{"formula": "Ca3ScIn12", "sg": "P4/mmm, tetragonal", "xc": "DFT (r2SCAN)", "colour CIELAB (L*)": 92, "colour CIELAB (a*)": 0.00, "colour CIELAB (b*)": 3, "colour CIELAB (C*)": 3}
{"formula": "Ir5ZnGa4", "sg": "P4/mmm, tetragonal", "xc": "DFT (r2SCAN)", "colour CIELAB (L*)": 74, "colour CIELAB (a*)": 2, "colour CIELAB (b*)": 2, "colour CIELAB (C*)": 2}
{"formula": "Zr5Ge3N", "sg": "P63/mcm, hexagonal", "xc": "DFT (r2SCAN)", "colour CIELAB (L*)": 74, "colour CIELAB (a*)": 2, "colour CIELAB (b*)": 0.00, "colour CIELAB (C*)": 2}
{"formula": "Sc3Rh2PdGa3", "sg": "P-62m, hexagonal", "xc": "DFT (r2SCAN)", "colour CIELAB (L*)": 77, "colour CIELAB (a*)": -2, "colour CIELAB (b*)": 1, "colour CIELAB (C*)": 2}
{"formula": "Re3B", "sg": "Cmcm", "xc": "DFT (r2SCAN)", "colour CIELAB (L*)": 81, "colour CIELAB (a*)": -1, "colour CIELAB (b*)": 4, "colour CIELAB (C*)": 4}
{"formula": "Zn12Sn", "sg": "I4/mmm, tetragonal", "xc": "DFT (r2SCAN)", "colour CIELAB (L*)": 94, "colour CIELAB (a*)": 0.00, "colour CIELAB (b*)": 0.00, "colour CIELAB (C*)": 0.00}
{"formula": "HfRu6Ga5", "sg": "Cmmm", "xc": "DFT (r2SCAN)", "colour CIELAB (L*)": 69, "colour CIELAB (a*)": -4, "colour CIELAB (b*)": -4, "colour CIELAB (C*)": 6}
{"formula": "MgPd9Sn2", "sg": "P4/mmm, tetragonal", "xc": "DFT (r2SCAN)", "colour CIELAB (L*)": 84, "colour CIELAB (a*)": -1, "colour CIELAB (b*)": 2, "colour CIELAB (C*)": 2}
{"formula": "YRuAl", "sg": "Pbcm, orthorhombic", "xc": "DFT (r2SCAN)", "colour CIELAB (L*)": 78, "colour CIELAB (a*)": 0.00, "colour CIELAB (b*)": -1, "colour CIELAB (C*)": 1}
{"formula": "Y2MnRu3", "sg": "P63/mmc, hexagonal", "xc": "DFT (r2SCAN)", "colour CIELAB (L*)": 81, "colour CIELAB (a*)": 0.00, "colour CIELAB (b*)": 0.00, "colour CIELAB (C*)": 0.00}
{"formula": "Ca2Pd2P", "sg": "Immm, orthorhombic", "xc": "DFT (r2SCAN)", "colour CIELAB (L*)": 77, "colour CIELAB (a*)": -1, "colour CIELAB (b*)": 11, "colour CIELAB (C*)": 11}
{"formula": "Ba2NiAu", "sg": "Amm2", "xc": "DFT (r2SCAN)", "colour CIELAB (L*)": 78, "colour CIELAB (a*)": -1, "colour CIELAB (b*)": -3, "colour CIELAB (C*)": 3}
{"formula": "Bi3P", "sg": "R3m", "xc": "r2SCAN+rVV10", "colour CIELAB (L*)": 88, "colour CIELAB (a*)": -2, "colour CIELAB (b*)": -2, "colour CIELAB (C*)": 4}
{"formula": "KIrPtGe2", "sg": "I-4m2, tetragonal", "xc": "DFT (r2SCAN)", "colour CIELAB (L*)": 72, "colour CIELAB (a*)": 1, "colour CIELAB (b*)": -5, "colour CIELAB (C*)": 5}
{"formula": "Ca2MgIr4P3", "sg": "P-4m2", "xc": "DFT (r2SCAN)", "colour CIELAB (L*)": 77, "colour CIELAB (a*)": -1, "colour CIELAB (b*)": 2, "colour CIELAB (C*)": 2}
{"formula": "Ca3ZnAl3Ge2", "sg": "P-62m, hexagonal", "xc": "DFT (r2SCAN)", "colour CIELAB (L*)": 81, "colour CIELAB (a*)": 1, "colour CIELAB (b*)": 1, "colour CIELAB (C*)": 1}
{"formula": "SnBi3", "sg": "Pmmn, orthorhombic", "xc": "r2SCAN+rVV10", "colour CIELAB (L*)": 93, "colour CIELAB (a*)": 0.00, "colour CIELAB (b*)": -1, "colour CIELAB (C*)": 1}
{"formula": "Mn3Rh4Sb", "sg": "I4/mmm", "xc": "DFT (r2SCAN)", "colour CIELAB (L*)": 76, "colour CIELAB (a*)": -2, "colour CIELAB (b*)": 7, "colour CIELAB (C*)": 7}
{"formula": "CaIrN", "sg": "P42/mmc, tetragonal", "xc": "DFT (r2SCAN)", "colour CIELAB (L*)": 72, "colour CIELAB (a*)": 18, "colour CIELAB (b*)": -10, "colour CIELAB (C*)": 20}
{"formula": "Y2Ru2Zn2C", "sg": "C2/m", "xc": "DFT (r2SCAN)", "colour CIELAB (L*)": 78, "colour CIELAB (a*)": -1, "colour CIELAB (b*)": 0.00, "colour CIELAB (C*)": 1}
{"formula": "BaPd3Au9", "sg": "C2/m, monoclinic", "xc": "DFT (r2SCAN)", "colour CIELAB (L*)": 77, "colour CIELAB (a*)": 2, "colour CIELAB (b*)": 3, "colour CIELAB (C*)": 4}
{"formula": "CaNi7O12", "sg": "Im-3, cubic", "xc": "r2SCAN+U", "colour CIELAB (L*)": 60, "colour CIELAB (a*)": 11, "colour CIELAB (b*)": -9, "colour CIELAB (C*)": 15}
{"formula": "BaSr2Ag2Sn2", "sg": "R-3m, rhombohedral", "xc": "DFT (r2SCAN)", "colour CIELAB (L*)": 76, "colour CIELAB (a*)": -4, "colour CIELAB (b*)": 3, "colour CIELAB (C*)": 5}
{"formula": "Ca2Au3Si", "sg": "Pmm2", "xc": "DFT (r2SCAN)", "colour CIELAB (L*)": 75, "colour CIELAB (a*)": 3, "colour CIELAB (b*)": 0.00, "colour CIELAB (C*)": 3}
{"formula": "PdSc6Se3S2", "sg": "C2/m, monoclinic", "xc": "DFT (r2SCAN)", "colour CIELAB (L*)": 68, "colour CIELAB (a*)": 8, "colour CIELAB (b*)": 21, "colour CIELAB (C*)": 22}
{"formula": "Sc2HfZn5", "sg": "I4/mmm, tetragonal", "xc": "DFT (r2SCAN)", "colour CIELAB (L*)": 78, "colour CIELAB (a*)": 1, "colour CIELAB (b*)": 3, "colour CIELAB (C*)": 3}
{"formula": "YZr", "sg": "Cmcm, orthorhombic", "xc": "DFT (r2SCAN)", "colour CIELAB (L*)": 82, "colour CIELAB (a*)": -2, "colour CIELAB (b*)": 2, "colour CIELAB (C*)": 3}
{"formula": "Zr4C2SbSe", "sg": "P-6m2", "xc": "DFT (r2SCAN)", "colour CIELAB (L*)": 76, "colour CIELAB (a*)": 0.00, "colour CIELAB (b*)": 9, "colour CIELAB (C*)": 9}
{"formula": "La2Ru2Al", "sg": "Immm, orthorhombic", "xc": "DFT (r2SCAN)", "colour CIELAB (L*)": 78, "colour CIELAB (a*)": 1, "colour CIELAB (b*)": -4, "colour CIELAB (C*)": 5}
{"formula": "Pt5Ag6", "sg": "C2/m, monoclinic", "xc": "DFT (r2SCAN)", "colour CIELAB (L*)": 82, "colour CIELAB (a*)": 1, "colour CIELAB (b*)": 5, "colour CIELAB (C*)": 5}
{"formula": "Sm2Ru3Ge5", "sg": "Ibam, orthorhombic", "xc": "DFT (r2SCAN)", "colour CIELAB (L*)": 73, "colour CIELAB (a*)": -2, "colour CIELAB (b*)": 2, "colour CIELAB (C*)": 3}
{"formula": "SrCo4Si6", "sg": "I-42m, tetragonal", "xc": "DFT (r2SCAN)", "colour CIELAB (L*)": 75, "colour CIELAB (a*)": -1, "colour CIELAB (b*)": -2, "colour CIELAB (C*)": 2}